First-principles data

orthorhombic CaPtAl(100) (space group Pnma), film 14.2 angstroms in thickness
functional: r2SCAN meta-GGA
mean distance to the nearest neighbour: 2.672 Å
distance between the film's outermost nuclei: 13.29 Å
shortest distance between two atoms: 2.415 Å

tetragonal AgGaGeSe₄ (space group I4̄), in the unit cell of AgGaSiSe₄
functional: r2SCAN meta-GGA
mean distance to the nearest neighbour: 2.416 Å
mean distance from the Ge site to its 4 nearest neighbours: 2.371 Å

orthorhombic Mg₂Pd₂Al (space group Immm), uniaxial ε_[001] = +1.5%, ε⊥ = 0
functional: r2SCAN meta-GGA
mean distance to the nearest neighbour: 2.598 Å
shortest distance from Al to its first shell of neighbours: 2.462 Å
longest distance from Al to its first shell of neighbours: 2.462 Å

trigonal Sc₂CdGeO₅ (space group P3m1), in the unit cell of Sc₂ZnGeO₅
functional: r²SCAN+rVV10
mean distance to the nearest neighbour: 2.167 Å
mean distance from the Cd site to its 6 nearest neighbours: 2.320 Å